InSiSe3 (C2/m); r²SCAN+rVV10; mean Bader basin volume (In): 19.5 Å³; mean Bader basin volume (Si): 9.4 Å³; mean Bader basin volume (Se): 32.6 Å³
YO2 (C2/m), using the LuO2 cell parameters; HSE06+BSE; binding energy of the lowest direct exciton: 1.831 eV; refractive index at 589 nm with excitons: 2.083
Ni2Si(001) (Pnma)/TiSi(110) (Pnma); r²SCAN+rVV10; work of separation: 3.78 J/m²; shortest distance across: 2.19 Å; contact potential: 0.639 eV
TaSb2 (C2/m), holes; HSE06+SOC; Seebeck coefficient at 600 K (doping 1e+18 per cm³): -30 μV/K; Seebeck coefficient at 600 K (doping 1e+19 per cm³): -29 μV/K; Seebeck coefficient at 600 K (doping 1e+20 per cm³): -12 μV/K; Seebeck coefficient at 600 K (doping 1e+21 per cm³): 48 μV/K
K2NiP2 (Cmcm); r2SCAN; rms displacement along one axis at 298 K (K): 0.150 Å; rms displacement along one axis at 298 K (Ni): 0.118 Å; rms displacement along one axis at 298 K (P): 0.122 Å
Ca6SeS5 (C2/m); r2SCAN; electrons per atom (filled shells, Se 4p): 5.4; band centre from the valence band top (filled shells, Se 4p): -1.24 eV; electrons per atom (filled shells, S 3p): 5.4; band centre from the valence band top (filled shells, S 3p): -1.51 eV
Cs3In2Bi3 (Cmcm); r²SCAN+rVV10; nearest neighbours (In–Bi): 3.01 Å; nearest neighbours (Cs–Bi): 3.59 Å
Ni(AsF6)2 (P-1); r²SCAN+U+rVV10; quadrupole coupling size (As): 26.6 MHz; highest NQR line (As): 13.4 MHz
VW2 (I4/mmm), tin dopant on a vanadium site (Sn_V), 1 out of 9; PBEsol; density of states within about 0.4 eV of the Fermi level: 0.586 states/eV per atom
Rb2KTeH (P4/mmm), under uniaxial strain of +2% in the [100] direction; PBEsol; lowest optical phonon at the zone centre (negative if imaginary): 35.74 cm⁻¹; mean electronic relative permittivity: 4.008; long-wavelength refractive index (mean over directions): 2.002
RbAu4In6 (P-6m2); r2SCAN; mean Bader basin volume (Rb): 24.9 Å³; mean Bader basin volume (Au): 26.2 Å³; mean Bader basin volume (In): 21.6 Å³
Sc2Ti13Re4Os2B18 (Cmmm); PBEsol; formation energy: -0.88 eV/atom
YSc5WO12 (P1), +2% biaxial strain in the (001) plane; r2SCAN; volume: 12.0 Å³/atom
Ca2HfPt4Si3 (P-4m2); r2SCAN; states at the Fermi level per eV per atom of its element (Ca 3d): 0.38; states at the Fermi level per eV per atom of its element (Hf 5d): 0.98; states at the Fermi level per eV per atom of its element (Pt 5d): 0.39; states at the Fermi level per eV per atom of its element (Si 3p): 0.52
Sr3LaAs3 (P213); r²SCAN+rVV10; theoretical least direct gap: 1.40 eV
4H-SiC (P63mc), Al on Si's site next to Sc on Si's site; r2SCAN; transition level above valence band (0/-1): 0.13 eV; transition level above valence band (-1/-2): 0.83 eV
Ca2MgPd2 (Immm); r2SCAN; electron phonon coupling lambda: 0.17; three lowest branches share of lambda: 33 %; superconducting temperature: 0.00 K; superconducting temperature anisotropic: 0.00 K; Sommerfeld coefficient with phonon enhancement: 5.7 mJ/(K² mol of formula units); states of both spins at Fermi level: 0.41 per eV per atom
HfTi4S10 (C2/m); rVV10; lowest optical phonon at the zone centre (negative if imaginary): -111.1 cm⁻¹
amorphous As20In8Se46Te26; r²SCAN+rVV10 (remark: a learned potential made the glass); harmonic heat capacity (500 K): 0.263 J/(g K); harmonic heat capacity (600 K): 0.264 J/(g K)
RhZn2Al (I-4m2); r2SCAN; volume: 13.6 Å³/atom
Ca2Cu2Ag (C2/c), neutral silver vacancy defect (VAg), Ag-rich; r2SCAN (remark: ends as Cu on Ag's site beside a vacancy of Cu); unrelaxed formation energy: 1.51 eV; change of net moment: 0.0 μB
Rb3Sr2NpO6 (C2/m); r²SCAN+U; mean Bader charge (Rb): 0.81 e; mean Bader charge (Sr): 1.57 e; mean Bader charge (Np): 2.60 e; mean Bader charge (O): -1.36 e
YZnPO (R-3m), Zr on Y's site; DD-RSH-CAM; transition level above valence band (+1/0): 1.77 eV; transition level below conduction band (+1/0): 0.51 eV; transition level above valence band (0/-1): 1.82 eV; transition level below conduction band (0/-1): 0.46 eV; transition level above valence band (-1/-2): 2.23 eV; transition level below conduction band (-1/-2): 0.05 eV
Mg2RhPt (Fm-3m); r2SCAN; formation energy: -0.74 eV/atom